crystal  method  interfacial energy γ [J m-2]
ScIr in contact with InAlP₂(001)  r²SCAN  0.24
Pd₃Sn in contact with GaSb(110)  r²SCAN  0.17
Ho on InAs(001)  r²SCAN  -3.45
Pd₂Si in contact with Ge(110)  r²SCAN  0.732
VPt₃ in contact with ZnO(101̄0)  r²SCAN  1.20
VPd3 on InAs(110)  r²SCAN  0.10
TiCr₂ in contact with ZnO(0001̄)  r²SCAN  -2.70
ScIr₂ in contact with Ge(111)  r²SCAN  0.24
Ta₂AlC in contact with InGaAs₂(001)  r²SCAN  0.53
Zr in contact with InP(110)  r²SCAN  -2.78
Sr5Ge3 on Ge(110)  r²SCAN  0.280
ScNiSi on diamond(001)  r²SCAN  3.58
VH2 on Ge(111)  r²SCAN  1.06
CoSi₂ in contact with Ga₂AsP(001)  r²SCAN  1.34
LaSe in contact with c-BN(001)  r²SCAN  3.13
MoRh3 on c-BN(001)  r²SCAN  4.53
K on 3C-SiC(110)  r²SCAN  2.09
RhSb in contact with AlAs(110)  r²SCAN  0.55
NiSi in contact with Si(110)  r²SCAN  1.32
TaSn₂ in contact with AlN(101̄0)  r²SCAN  2.10
Ir2Si on AlGaAs2(110)  r²SCAN  1.12
YS in contact with O-terminated diamond(001)  r²SCAN  -4.40
MoNi₄ in contact with Ga₂AsP(001)  r²SCAN  0.58
CrB in contact with Si(110)  r²SCAN  1.60